We ran r2SCAN+rVV10 on Ca2ZnBiAs (space group P2_1/m) (at 300 K) and found that its median group speed of heat-carrying modes in the direction of poorest heat conduction is 1.1 km/s and its κ-weighted median phonon lifetime for transport along the least conductive direction is 13 ps. When InGeSe3 (space group P-31m) (at 300 K) is calculated with r2SCAN+rVV10, the median phonon group velocity (heat-carrying modes, κ_max direction) is 1.9 km/s and the τ_median of heat carriers along the axis of largest κ is 16 ps.